Calculated properties

formula & symmetry & theory & volume-normalised absorption cross-section of a small spherical particle in water over 400–700 nm [μm²/μm³] & volume-normalised absorption cross-section of a small spherical particle in water over 700–1350 nm [μm²/μm³] \\
\hline
orthorhombic Ni$_{8}$AlGe$_{2}$ & Immm, No. 71 & r2SCAN & 22 & 3.9 \\
MgPt7Sn2P2 & I4/mmm & r2SCAN & 14 & 5.2 \\
tetragonal Y$_{2}$Ir$_{4}$CuP$_{3}$ & P$\bar{4}$m2, No. 115 & r2SCAN & 13 & 4.8 \\
orthorhombic Mg$_{2}$Ir$_{2}$Ge & Immm, No. 71 & r2SCAN & 21 & 7.5 \\